DFT results

ordered ScSe₀.₂S₀.₈ (R-3m, rhombohedral) / r2SCAN meta-GGA (remark: metallic, and in good metals electrons carry most of the heat) / electronic thermal conductivity by Wiedemann Franz at 300 K 14 W/(m K) / bulk over shear modulus 1.87 / longitudinal sound speed 6.67 km/s / transverse sound speed 3.73 km/s / mean sound speed 4.15 km/s / Debye temperature 469 K / minimum lattice thermal conductivity 1.1 W/(m K)
Sr2TeF2 (I4/mmm), Sr vacancy, in the growth that favours it most / r2SCAN with HSE06 band edges (remark: further charges may be stable) / formation energy with Fermi level in mid gap -0.44 eV
β-Ti3Au (Pm-3n) / r2SCAN meta-GGA / electron-phonon coupling constant λ 0.434 / electrons' mean free path at 300 K 3.381 nm
Cs2LiIrCl6 (Fm-3m) / DFT (PBEsol) / calculated smallest direct gap 1.328 eV
TiPt2Cu (I4/mmm), (100) surface, 3.9 Å film / TASK / work function 4.71 eV
Nb₄GaB (Cmcm, orthorhombic) / r2SCAN meta-GGA / volume 15.2 Å³ per atom
TlIn₄Br₅ (Immm, orthorhombic) / DFT (PBEsol) (remark: doubtful) / hole mass (harmonic mean over directions) 0.257 m_e
CdZnTe₂ (001)–Mo₃Si interface / r2SCAN meta-GGA / interface energy 1.77 J/m²
ZrAuZnSn (Pmmm, orthorhombic), (111) facet, ZrAuZnSn-terminated, with ZrAuZnSn beneath / r2SCAN meta-GGA / work function 4.14 eV
Re₂Be (I4/mcm, tetragonal) / r2SCAN meta-GGA / volume 12.0 Å³ per atom
LiBeN₂H₅F₄ (Pna2₁, orthorhombic), fluorine monovacancy (VF), 4a position, fractional coordinates -0.0, 0.86, 0.48, equilibrated with the crystal's decomposition phases / r2SCAN with HSE06 band edges (remark: further charges may be stable) / formation energy with Fermi level in mid gap 1.94 eV
SrLaBi (P4/nmm, tetragonal) / r2SCAN+rVV10 / absorption of a small sphere in water (400 to 700 nm) 11 μm²/μm³ / absorption of a small sphere in water (700 to 1350 nm) 6.8 μm²/μm³
CaCu5-type YFe₅, (10-10) facet, Fe-terminated, with 2 Fe beneath / r2SCAN meta-GGA / work function 4.11 eV
Kr (P6₃/mmc, hexagonal), [1-100] axis strained uniaxially by -1% / r2SCAN meta-GGA / mean electron effective mass 0.52 electron masses [expt.: unstrained Kr (solid, Fm-3m): electron mass = 0.5 m_e (from Wannier series of methyl iodide impurity, impurity absorption spectra)]
InGa₄AlAs₆ (Pmm2, orthorhombic) / PET-MAD-S 1.6 (machine-learned potential) / lowest optical phonon at the zone centre (negative if imaginary) 47.44 cm⁻¹
Ag7AuGa2Sb (Cm) / DFT-LDA / density of states within about 0.4 eV of the Fermi level 0.317 states/eV per atom
1T-CoTe₂ / r2SCAN+rVV10 / resistivity times mean free path along worst axis 29.1 ×10⁻¹⁶ Ω m²
Sr₃(BO₃)₂ (R-3c, rhombohedral) / HSE06 hybrid DFT / electronic permittivity 2.85 / refractive index 1.69 / birefringence 0.114 / reflectance below the gap 0.065 / electronic polarisability 13.5 Å³ per formula unit
Mg₂Pd₃Pt (Cmmm, orthorhombic) / r2SCAN meta-GGA / mean Bader basin volume (Mg) 5.4 Å³ / mean Bader basin volume (Pd) 20.4 Å³ / mean Bader basin volume (Pt) 20.5 Å³
Tl₃NiMn₂Cl₉ (P-3m1, trigonal) / r2SCAN+U / formation energy -1.34 eV per atom
MoN₂ (P-6m2, hexagonal), (0001) biaxial strain, ε = -2% / OFR2 / calculated band gap 1.01 eV
ScTi2N3 (Immm) / r2SCAN meta-GGA / shear modulus 190 GPa / Young's modulus 461 GPa / Poisson ratio 0.21 / density 5.05 g/cm³ / hydrostatic bulk modulus 266 GPa / universal anisotropy index 0.02
Pd₂MnIn (Fm-3m, cubic), (100) facet, terminated by 2 Pd, with MnIn beneath / r2SCAN meta-GGA / work function 4.66 eV
TmPdAs (Pnma, orthorhombic) / r2SCAN + spin-orbit coupling (remark: The undoped crystal's own electrons and holes change the coefficient by 10 μV/K or more up to 10¹⁹ per cm³ at 300 K, up to 10²⁰ at 600 K and up to 10²⁰ at 900 K, and the second set's often at heavier doping and lower temperature too. Those values, of which some even have their sign reversed, hang on the gap, and on giving electrons and holes the same relaxation time. r2SCAN usually makes a gap too narrow. In the DFT code and without spin-orbit coupling, HSE06 gives these bands no gap) / undoped Seebeck coefficient (300 K) 0 μV/K / undoped Seebeck coefficient (600 K) -9 μV/K / undoped Seebeck coefficient (900 K) -16 μV/K
Co₂NiRu₅ (I4/mmm, tetragonal) / r2SCAN meta-GGA / net magnetic moment 0.44 μB per atom
La₃Cu₄Zn₄ (Immm, orthorhombic) / r2SCAN meta-GGA / unscreened plasma energy of free electrons 3.50 eV / least unscreened plasma energy over polarisations 3.04 eV / lowest plasmon 12.29 eV / plasmonic quality −ε1/ε2 at 633 nm 0.66 / sunlight absorbed by an opaque piece 33 % / daylight through a 10 nm film 29 %
Ni3P (I-4) / r2SCAN meta-GGA / plasma frequency 2.61 eV / rms Fermi velocity 2.28 ×10⁵ m/s / resistivity times mean free path 17.4 ×10⁻¹⁶ Ω m² / lowest plasma frequency 2.04 eV / highest plasma frequency 3.49 eV / resistivity times mean free path along best axis 10.2 ×10⁻¹⁶ Ω m²
CoGe2 (Pnnm) / LAK / density of states within about 0.2 eV of the Fermi level 0.376 states/eV per atom
Pt₂AgAu₉ (P4/mmm, tetragonal) / r2SCAN meta-GGA / plasma frequency 6.43 eV / rms Fermi velocity 8.79 ×10⁵ m/s / resistivity times mean free path 11.6 ×10⁻¹⁶ Ω m² / lowest plasma frequency 6.34 eV / highest plasma frequency 6.62 eV / resistivity times mean free path along best axis 10.6 ×10⁻¹⁶ Ω m²
Ni₄RuPt₃ (C2/m, monoclinic) / r2SCAN meta-GGA / elastic constant (C44) 102 GPa / elastic constant (C55) 80.9 GPa / elastic constant (C66) 127 GPa / elastic constant (C15) -49.2 GPa / elastic constant (C25) -1.3 GPa / elastic constant (C35) 22.2 GPa
Zn2SnSiAs4 (I-4), Ni on Sn's site / r2SCAN with HSE06 band edges (remark: further charges may be stable) / transition level above valence band (0/-1) 0.28 eV / transition level below conduction band (0/-1) 1.08 eV / transition level above valence band (-1/-2) 0.94 eV / transition level below conduction band (-1/-2) 0.43 eV
RbYS4 (P4/nbm), at 600 K / r2SCAN meta-GGA / lattice thermal conductivity within one 100 nm grain (a) 1.6 W/(m K) / lattice thermal conductivity within one 100 nm grain (b) 1.6 W/(m K) / lattice thermal conductivity within one 100 nm grain (c) 0.57 W/(m K)